Calculated properties

Within DFT-PBEsol, Y2CN2O2 (P-3m1) ((0001)-plane biaxial strain: -3%) is found to have a lowest zone-center optical phonon frequency (negative if imaginary) of 117.7 cm-1, a mean κ_lat (T = 300 K) of 12.61 W/(m K), a κph(300 K) perpendicular to the c axis of 14.68 W/(m K), a c-axis phonon thermal conductivity κph at T = 300 K of 8.458 W/(m K) and an isotopically pure lattice thermal conductivity κ_pure at 300 K, averaged over x, y and z of 12.61 W/(m K). ordered Ca2SiSe3.5S0.5 (Pm) ((100)-plane biaxial strain: +1.6%) was studied in DFT-PBEsol, where its lowest zone-center optical phonon frequency (negative if imaginary) equals 19.65 cm-1, its average high-frequency dielectric constant equals 6.185 and its static refractive index n(0) averaged over directions equals 2.487. Within DFT-r2SCAN, Y3Al2InN6 (C2/m) is found to have a lowest zone-center optical phonon frequency (negative if imaginary) of -320.7 cm-1, an average high-frequency dielectric constant of 7.483 and a static refractive index n(0) averaged over directions of 2.736. Ga3AlBi3As (Pm) was studied in DFT-HSE06, where its lowest zone-center optical phonon frequency (negative if imaginary) equals 30.68 cm-1. Zr2TiCu (P4/mmm) was studied in PET-OMAD-S (machine-learned potential), where its lowest zone-center optical phonon frequency (negative if imaginary) equals 115.9 cm-1. In2Al5Sb4As3 (R3m) (at 1 GPa) was studied in PET-OMAD-S+D3(BJ) (machine-learned potential), where its lowest zone-center optical phonon frequency (negative if imaginary) equals 24.42 cm-1. Within DFT-PBEsol, ZrFeRhGa (F-43m) (at a pressure of 6 GPa) is found to have a lowest zone-center optical phonon frequency (negative if imaginary) of 204.3 cm-1. Within PET-OMat-S (machine-learned potential), CoAu2CuSn2 (Immm) (uniaxially strained by +0.75% along [100]) (remark: not the ground state) is found to have a lowest zone-center optical phonon frequency (negative if imaginary) of 53.78 cm-1. Within PET-OMat-S (machine-learned potential), CaMg2Ag2 (I4/mmm) ((100)-plane biaxial strain: -1%) is found to have a lowest zone-center optical phonon frequency (negative if imaginary) of 74.30 cm-1. SrGa2H6 (R3m) (keeping the RaGa2H6 lattice) was studied in PET-MAD-S 1.6+D3(BJ) (machine-learned potential), where its lowest zone-center optical phonon frequency (negative if imaginary) equals -568.6 cm-1. Within DFT-PBEsol, BePb2SSe2 (P-3m1) is found to have a lowest zone-center optical phonon frequency (negative if imaginary) of -88.21 cm-1. Within DFT-PBEsol, La2Rh (R-3m) (remark: doubtful: it relaxed to a cell whose proportions differ from the given one's by over 8%) is found to have a lowest zone-center optical phonon frequency (negative if imaginary) of 73.99 cm-1.